Computed values

When FeNiCu2 (P4mm) is calculated with PET-OMat-S (machine-learned potential), the unit cell volume is 46.02 Å³ and the number of atoms in the cell is 4. When CsCd4SnSb2 (P4/mmm) is calculated with DFT (PBEsol), the unit cell volume (Z = 1) is 241.3 Å³. When PbHgTe2 (R-3m) is calculated with DFT (PBE), the unit cell volume (hexagonal axes) is 382.7 Å³, the number of atoms in the cell is 12 and the volume per atom is 31.90 Å³. We ran r2SCAN+rVV10 on Pa2N3Cl (C2/m) and found that its unit cell volume is 414.5 Å³ and its number of formula units Z is 4. When LaGaAs (I-4m2) is calculated with PBE+D3(BJ), the unit cell volume (Z = 4) is 280.1 Å³. We ran HSE06 hybrid DFT on LuCu4In (F-43m) and found that its unit cell volume is 371.4 Å³ and its number of formula units Z is 4. When Cd3HgSe2S2 (Amm2) is calculated with Stillinger-Weber (force field), the unit cell volume is 421.0 Å³ and the number of formula units Z is 2. When SnSeS (P3m1) is calculated with MACE-MPA-0+D3(BJ) (machine-learned potential), the unit cell volume (6 atoms) is 144.0 Å³ and the volume per atom is 24.00 Å³. When YBe4Al8 (I4/mmm) is calculated with r2SCAN meta-GGA, the unit cell volume is 377.8 Å³, the number of formula units Z is 2 and the volume per atom is 14.53 Å³. We ran MACE-MPA-0+D3(BJ) (machine-learned potential) on Ba3Sr2CdO6 (C2) and found that its unit cell volume is 449.0 Å³, its number of formula units Z is 2 and its volume per atom is 18.71 Å³. We ran HSE06+D3(BJ) on C10H12N2O4 (P-1) and found that its unit cell volume is 247.4 Å³ and its number of formula units Z is 1. When Sr2CaO3 (P-3m1) is calculated with r2SCAN meta-GGA, the unit cell volume is 96.06 Å³ and the number of formula units Z is 1.